When rhombohedral germanium monoselenide is calculated with PW91, the unit cell volume (hexagonal axes, Z = 3) is 140.9 Å³. We ran DFT-r2SCAN on Ag$_{2}$CdGeTe$_{4}$ (space group I$\bar{4}$2m) and found that its unit cell volume (Z = 2) is 516.2 Å³. When trigonal potassium fluorogermanate is calculated with DFT (LDA), the unit cell volume (9 atoms) is 115.3 Å³. When L12 YAl3 (space group Pm-3m) is calculated with AM05, the unit cell volume is 74.91 Å³, the number of atoms in the cell is 4 and the volume per atom is 18.73 Å³.